GFN1-xTB (tight binding) predicts that SnSi$_4$Ge$_5$ in Cm has a conventional cell volume of 478.0 Å³ and a number of formula units Z of 2.

PET-OMat-S (machine-learned potential) gives Au$_2$Mn in I4/mmm a conventional cell volume (6 atoms) of 101.3 Å³.

DFT (r2SCAN) predicts that Ba3Co2Si2F4 in I4/mmm has a conventional cell volume of 433.2 Å³ and a number of atoms in the cell of 22.

optB86b-vdW predicts that Bi$_2$LaTe$_4$I in P6$_3$mc has a conventional cell volume of 598.1 Å³ and a number of atoms in the cell of 16.

DFT (r2SCAN) predicts that Cu$_8$Rb$_3$S$_6$ in C2/m has a conventional cell volume (34 atoms) of 652.8 Å³.

mBEEF gives InTl$_2$LuCl$_6$ in R3 a conventional cell volume (hexagonal axes) of 1036 Å³, a number of atoms in the cell of 30 and a volume per atom of 34.53 Å³.

DFT-PBE gives vacancy-ordered double perovskite PtK$_2$Br$_6$ in Fm-3m a conventional cell volume of 1183 Å³, a number of atoms in the cell of 36 and a volume per atom of 32.87 Å³.

r²SCAN+U gives PtCoLi$_4$O$_6$ in C2 a conventional cell volume (24 atoms) of 206.2 Å³ and a volume per atom of 8.590 Å³.